formula; space group; theory; remark; result
Ba1 Ir1 O6 Pt1; P312; GGA-PBEsol; doubtful; "unit cell volume (9 atoms) 134.6 Å³; volume per atom 14.95 Å³"
N1 Ni2; P4/mmm; r²SCAN; -; "unit cell volume (Z = 1) 27.99 Å³; volume per atom 9.330 Å³"